| crystal | space group | case | functional | remark | result | observed |
|---|---|---|---|---|---|---|
| TaVO4 | I41md | - | r²SCAN+U | - | B/G ratio 2.20; longitudinal sound velocity 7.10 km/s; transverse speed of sound 3.78 km/s; average sound velocity 4.22 km/s; Θ_D 563 K; minimum lattice thermal conductivity 1.6 W/m-K | - |
| La2IrAl3 | R-3m | - | r2SCAN meta-GGA | - | bare Drude plasma energy 3.45 eV; unscreened plasma energy (minimum over polarisation directions) 3.38 eV; lowest plasmon energy 13.65 eV; −ε_1/ε_2 at 633 nm 0.27; absorptance averaged over the solar spectrum in the opaque limit 37 %; luminous transmittance T_lum for a 10 nm thin film 22 % | - |
| LaAg2BiO2S2 | P4mm | - | HSE06 hybrid DFT | - | ε_∞ 7.24; index of refraction 2.69; optical anisotropy Δn 0.107; reflectance in the transparent region below the gap 0.210; electronic polarizability α_e 23.7 Å³ per formula unit | - |
| Ba2Mg2Bi3 | C2/m | - | r²SCAN+rVV10 shifted to the HSE06 gap | - | index of refraction at 589 nm for light polarized 52° from the c-axis 3.81; refractive index for 589 nm light polarised parallel to the b-axis 3.92; refractive index at 589 nm in a direction 16° from the a axis 4.24 | - |
| DyS | Fm-3m | - | r2SCAN meta-GGA | - | plasma frequency 7.16 eV; r.m.s. Fermi speed 9.80 ×10⁵ m/s; figure of merit ρ_0λ 9.87 ×10⁻¹⁶ Ω m² | - |
| B2 PdIn | - | - | r2SCAN meta-GGA | - | crystal density 10.53 g/cm^3; formation energy with respect to competing phases 6 meV atom⁻¹; cohesive energy of the solid 3.82 eV/atom; DOS at the Fermi level 0.31 per eV per atom | - |
| Ca2ZnO3 | Cmc21 | - | r2SCAN meta-GGA | - | frequency of the strongest IR mode 378 cm⁻¹; integrated intensity of the strongest infrared absorption band 694 km/mol; total infrared intensity 3408 km/mol; highest polar LO phonon frequency 610 cm⁻¹ | - |
| Ce2CrN3 | Immm | - | r2SCAN meta-GGA | metallic, and in good metals electrons carry most of the heat | B/G ratio 1.69; longitudinal sound velocity 6.51 km/s; transverse speed of sound 3.74 km/s; average sound velocity 4.15 km/s; Θ_D 518 K; minimum lattice thermal conductivity 1.4 W/m-K | - |
| La2MgNiO6 | R-3 | - | r²SCAN+U | - | single-axis rms displacement u_rms (La, 0 K) 0.033 Å; single-axis rms displacement u_rms (Mg, 0 K) 0.046 Å; single-axis rms displacement u_rms (Ni, 0 K) 0.032 Å; single-axis rms displacement u_rms (O, 0 K) 0.058 Å | - |
| CsCu3S2 | P-3m1 | - | r²SCAN+rVV10 | - | band gap pressure coefficient -88.9 meV/GPa; calculated band gap volume deformation potential 1.78 eV; calculated volume deformation potential of the minimum direct band gap -0.14 eV; inverse volume compressibility 20.0 GPa | - |
| cubic Laves phase TaCr2 | - | - | PBEsol + spin-orbit coupling | - | superconducting transition temperature for μ* = 0.10 11 K; superconducting transition temperature for μ* = 0.16 6.2 K | - |
| Cs2RbPb2Cl7 | I4/mmm | - | r²SCAN + spin-orbit coupling | - | r²SCAN energy gap with spin-orbit interaction 1.79 eV | - |
| Ir4PdGa5 | P4/mmm | - | r2SCAN meta-GGA | - | average Bader volume per Ir atom 18.0 Å³; average Bader volume per Pd atom 16.7 Å³; average Bader volume per Ga atom 10.3 Å³ | - |
| ordered GaP0.8As0.2 | I-4m2 | - | r2SCAN meta-GGA | - | hole effective mass m_h* harmonically averaged over directions 0.209 m₀ | - |
| BeTe(110)/ScSi interface | - | - | r²SCAN with HSE06 band edges | this method failed a lab check: a barrier's change between two contacts on one III–V crystal; this method failed a lab check: a barrier's change between two nitrides or other such compounds on Si or Ge | electron injection barrier 1.43 eV; hole injection barrier 0.98 eV | - |
| Th2N2Se | P-3m1 | calculated at 600 K | r2SCAN meta-GGA | - | lattice contribution to the thermal conductivity along a within one grain of size 100 nm 6.4 W/m-K; b-axis lattice thermal conductivity of a single 100 nm grain 6.4 W/m-K; single-grain lattice thermal conductivity κ_l (c axis, 100 nm grain) 2.6 W/m-K | - |
| Hf4CoAu | P4/mmm | - | r2SCAN meta-GGA | - | Hf 5d PDOS per atom integrated over occupied states 3.1; occupied Hf 5d band center relative to the Fermi level -1.74 eV; Co 3d PDOS per atom integrated over occupied states 7.8; occupied Co 3d band center relative to the Fermi level -2.24 eV; Au 5d PDOS per atom integrated over occupied states 9.5; occupied Au 5d band center relative to the Fermi level -5.33 eV | - |
| C20H28Br2N8 | P-1 | - | HSE06 hybrid DFT | - | calculated band gap 3.78 eV | - |
| Cr2IrNb3O12 | I41md | - | r²SCAN+U | - | calculated band gap 1.09 eV | - |
| orthorhombic BiSbSe3 | Pnma | Sn on Bi's site | HSE06 hybrid DFT | further charges may be stable | (+/-) defect level above the top of the valence band 0.48 eV; (+/-) defect level below the bottom of the conduction band 0.86 eV | - |
| BaGd2PtO5 | P4/mbm | calculated at 300 K | r2SCAN meta-GGA | - | phonon thermal conductivity 3.0 W/m-K; lattice thermal conductivity without isotope scattering 3.0 W/m-K; κ_L at 100 nm grain size 2.5 W/m-K; lattice thermal diffusivity α_L 1.2 mm²/s; C_V per unit volume 2.43 MJ/(m³ K); anharmonic linewidth/frequency (heat-capacity-weighted, %) 3.2 | - |
| AgMg2InS4 | I-42m | Sr on the Ag site (SrAg) | HSE06 hybrid DFT | further charges may be stable | (+/0) defect level above the top of the valence band 2.76 eV; (+/0) defect level below the bottom of the conduction band 0.06 eV | - |
| CuNbO3 | C2/m | -2% (001) biaxial strain | r2SCAN meta-GGA | - | lowest zone-center optical phonon frequency (negative if imaginary) 39.70 cm⁻¹ | - |
| VZn7 | Fm-3m | Ga on the Zn site (Ga_Zn) (next to 12 Zn), 1/28 substitution | DFT-LDA | - | density of states within about 0.4 eV of the Fermi energy 0.493 states/eV per atom; largest on-site spin moment 0.000 μB | - |
| C8H9N3 | P21/c | - | r²SCAN+rVV10 | - | average Bader volume per C atom 9.6 Å³; average Bader volume per H atom 6.0 Å³; average Bader volume per N atom 14.9 Å³ | - |
| Rb2Np2S5 | Cmce | 237Np Mössbauer resonance | r²SCAN+rVV10 | - | Np Mössbauer isomer shift with respect to NpAl2 1 mm/s | - |
| SiC(1 0 0) surface | Pnnm | - | r2SCAN meta-GGA | - | VBM depth below vacuum 5.72 eV | SiC (phase not stated): surface ionisation energy = 6.46 eV (p-type; sum of electron affinity and band gap) |
| C20H8F12N2O8Ru2 | P-1 | - | r²SCAN+rVV10 | - | C 2p PDOS per atom integrated over occupied states 2.1; band center ε_2p − E_VBM of occupied C states -6.53 eV; O 2p PDOS per atom integrated over occupied states 4.5; band center ε_2p − E_VBM of occupied O states -6.07 eV; F 2p PDOS per atom integrated over occupied states 4.9; band center ε_2p − E_VBM of occupied F states -7.52 eV | - |
| Rb2HgTeSe | P21/m | - | r²SCAN+rVV10 | - | ΔE_hull 33 meV atom⁻¹; cohesive energy of the solid 2.44 eV/atom; crystal density 4.84 g/cm^3; formation energy per atom including spin-orbit coupling -0.929 eV/atom | - |
| Ti2ZnAl3 | Cmmm | - | r2SCAN meta-GGA | - | K_0 117 GPa | - |
| InF3 | R-3c | - | r2SCAN meta-GGA | - | specific isochoric heat capacity c_v at T = 298 K 0.494 J/(g K) | - |
| alpha-CF4 | C2/c | at 0.5 GPa | HSE06+BSE | - | lowest direct exciton binding energy 3.378 eV; energy of the lowest optically active exciton 9.713 eV; BSE refractive index at 589 nm 1.355 | - |